At the r²SCAN+rVV10 level, C2H5Li2NO6S (Pna2_1, #33) shows a heat of formation of -1.23 eV per atom. At the r2SCAN level, intermetallic Zr4Ir3Pt (Pm, #6) shows a free-carrier plasma frequency of 3.41 eV, an RMS Fermi velocity of 3.26 ×10⁵ m/s, a λ × ρ0 of 15.2 ×10⁻¹⁶ Ω m², a minimum plasma energy ħω_p of 2.98 eV, a maximum plasma frequency of 3.78 eV and a resistivity scaling figure of merit ρλ for the best axis of 12.1 ×10⁻¹⁶ Ω m². At the r²SCAN+rVV10 level, a-As0.34Se0.23S0.22Ag0.21 (remark: a learned potential made the glass) shows a material density of 5.164 g/cm³, an E-modulus of 28.067 GPa, a mean coordination number (MCN) of 3.547, an avg. bond length of 2.548 Å and an E_form of -0.031 eV per atom. At the r²SCAN+D3(BJ)-ATM+SOC level, a neutral Nb-on-Ru antisite defect (8-fold site) in intermetallic Nb2Ru3Al (P4/mmm, #123) (24-atom cell) shows a density of states within about 0.4 eV of the Fermi energy of 0.450 states/eV per atom. At the r2SCAN level, intermetallic Ti2CuIn (I4/mmm, #139) shows a D_calc of 6.84 g/cm³, a decomposition energy ΔEd (compound minus competing phases) of 33 meV per atom, a crystal binding energy relative to isolated atoms of 4.10 eV per atom and a density of states at the Fermi energy of 0.38 per eV per atom. At the r2SCAN level, intermetallic Li3Zn5Al3 (P3m1, #156) shows a current spin polarization (I_maj − I_min)/(I_maj + I_min) of 0.00 %, a ħω_p (minimum over directions) of 4.98 eV, an ωp (maximum over directions) of 6.67 eV, a ρ0λ of 11.3 10⁻¹⁶ Ω m², a ρλ along the best axis of 9.7 10⁻¹⁶ Ω m² and a ρλ along the worst axis of 17.3 10⁻¹⁶ Ω m². According to r²SCAN+rVV10, hexagonal Zr5Al3C(10-10) on top of mullite-type Bi2Al4O9(100) has a shortest film–substrate distance of 1.80 Å and an interfacial dipole energy of 2.47 eV. At the optB86b-vdW level, ZrRu3C (zirconium ruthenium carbide) (Pm-3m, #221) shows a heat of formation of -0.36 eV per atom. At the Boltzmann equation in PET-MAD, on a structure that the potential relaxed and DFT didn't level, Ag2MgSnTe4 (silver magnesium tin telluride) (I-42m, #121) (temperature: 300) shows an isotropic average of the lattice thermal conductivity κl at 300 K from MLP-based BTE calculations of 1.53 W m⁻¹ K⁻¹, a lattice thermal conductivity along the most conductive direction at 300 K from the Boltzmann transport equation with a machine-learned potential of 1.60 W m⁻¹ K⁻¹, a phonon thermal conductivity κph in the direction where it is lowest, from the Boltzmann equation with an ML potential at 300 K of 1.40 W m⁻¹ K⁻¹, a ratio of κL along the most conductive direction to that along the least conductive at 300 K (Boltzmann transport, ML interatomic potential) of 1.15, a κL,avg (300 K, isotopically pure, BTE, MLIP) of 1.55 W m⁻¹ K⁻¹ and a phonon ⟨Γ/ω⟩ at 300 K (MLIP, BTE) of 3.62 %. At the r²SCAN+rVV10 level, K2CaHgCl6 (R3) shows an electron effective mass in the ab plane of 0.86 m_e and an electron effective mass along [001] of 0.71 m_e. At the r²SCAN + spin-orbit coupling level, electron transport in Cu2MgSiSe4 (Pmn2_1, #31) shows a thermoelectric power at 900 K and a carrier density of 1e+18 cm⁻³ of -452 μV K⁻¹, a thermoelectric power at 900 K and a carrier density of 1e+19 cm⁻³ of -266 μV K⁻¹, a thermoelectric power at 900 K and a carrier density of 1e+20 cm⁻³ of -150 μV K⁻¹ and a thermoelectric power at 900 K and a carrier density of 1e+21 cm⁻³ of -98 μV K⁻¹. At the r2SCAN level, AmCm(PO4)2 (I-4m2) shows an effective mass of electrons of 48.00 m_e. At the r2SCAN level, a neutral O vacancy in Ca2GdO3 (P-3m1) shows a M_tot(with vacancy) − M_tot(pristine) of 0.38 μ_B. According to Boltzmann equation in the hybrid HSE06, V4O5F7 (P1) (remark: without scattering by spins) has a max-to-min anisotropy ratio of the phonon thermal conductivity at 300 K from HSE06 BTE calculations of 1.51, a lowest principal lattice thermal conductivity (LTC) at 300 K from an HSE06 phonon BTE calculation of 3.47 W m⁻¹ K⁻¹ and an average lattice thermal conductivity at 300 K (HSE06) of 4.4 W m⁻¹ K⁻¹. At the PET-MAD-S 1.6 (machine-learned potential) level, Al6PAs5 (C222) shows a volume per atom of 22.5 A^3/atom. According to r²SCAN+rVV10, NiGeTe4 (P2/m) has an occupied Te 5s band center relative to the Fermi level of -11.35 eV, a Te 5p electron count per atom (filled states) of 4.1 and an occupied Te 5p band center relative to the Fermi level of -3.04 eV.